Pd4Ge3As9 (R3)
functional: r2SCAN meta-GGA
crystallographic density D<sub>x</sub>: 6.81 g/cm3
energy above the convex hull of competing phases: 33 meV per atom
cohesive energy per atom: 3.60 eV per atom
DOS at E<sub>F</sub>: 0.30 per eV per atom

TiPd<sub>3</sub>Zn<sub>2</sub> (P4/mmm), (101) facet, film thickness 11.0 Å
functional: HSE06 hybrid DFT
magnetization M: 0.19 μB/atom